r²SCAN predicts that a (100) slab of SrIrPtSn2 intermetallic (space group P4/nmm, #129) (SrIrPtSn2 termination above SrIrPtSn2) has a surface energy γ of 0.90 J m-2.
r²SCAN gives a (111) slab of barium fluorozirconate (space group Cmme, #67) (F (out of BaF2) termination above F, BaF (out of BaF2) and Zr) a surface energy γ of 0.52 J m-2.